r²SCAN+rVV10 predicts that Cd8Zn23PdTe32 (P-42m) has a net magnetic moment of 0.00 μB per formula unit.
r2SCAN predicts that NbZr15O32 (I222) (remark: the magnetic order is undecided) has a total magnetic moment of 1.00 μB/formula unit.
r2SCAN predicts that Al2Cu8PtCo3 (Pm) (remark: another spin order may be lower) has a net magnetisation per formula unit of 5.58 μ_B.
r2SCAN predicts that Cr4As3P (Pmm2) has a total magnetic moment per formula unit of 0.00 μB.
r²SCAN+rVV10 predicts that BaLi2Te2 (Pnma) has a total spin moment of 0.00 μB/formula unit.
r2SCAN predicts that La2NiCuAl6 (I41md) has a total spin moment per formula unit of 0.00 μB.
r²SCANh predicts that Ta5NaK4O15 (Pmm2) has a net magnetisation per formula unit of 0.00 μ_B.
r²SCAN+rVV10 gives LiMg2GaTe4 (I-4) a total magnetic moment of 0.00 μB per formula unit.
r2SCAN gives CuNiMo2P4 (P-3m1) a total magnetic moment of 0.00 μB/formula unit.
PBEsol gives Ga2IrPa (Cmcm) a net magnetic moment of 0.00 μB/formula unit.
PBE predicts that Mn3CuRbS4 (Ima2) has a total magnetic moment of 0.00 μB per formula unit.
r2SCAN predicts that CoScCsF6 (Imma) has a total magnetic moment per formula unit of 0.00 μB.
r²SCAN+rVV10 gives Mg4TeSe3 (R3m) a net magnetic moment of 0.00 μB per formula unit.
HSE06+D3 gives CuPt-ordered GaAlAs2 (R3m) a M_tot of 0.00 μB per formula unit.
HSE06 predicts that W2HfO8 (C2/c) has a magnetic moment of 0.00 μB per formula unit.
r²SCAN+rVV10 predicts that Ga3FeO6 (C2/c) has a net moment of 0.00 μB/formula unit.
TPSS predicts that CoFe (P21/m) has a total spin moment per formula unit of 4.39 μB.
r2SCAN gives MgHf2TiN4 (P-3m1) a total spin moment of 0.00 μB/formula unit.
r2SCAN predicts that Cu9O4 (R-3m) (remark: the magnetic order is undecided) has a magnetic moment per formula unit of 1.00 μB.
r²SCAN+rVV10 predicts that Y2AsO4(N3) (C2) has a net magnetic moment of 0.00 μB/formula unit.
PW91 gives hexagonal MnSb a magnetic moment of 3.17 μB/formula unit.
r2SCAN gives TiSi5O12 (P1) a total spin moment per formula unit of 0.00 μB.
r²SCAN+rVV10 predicts that RuHgCl6 (C2/m) has a M_tot of 0.00 μB per formula unit.
r²SCAN+rVV10 gives MnSn2Se3S3 (Cm) (remark: another spin order may be lower) a net magnetic moment of 3.00 μB/formula unit.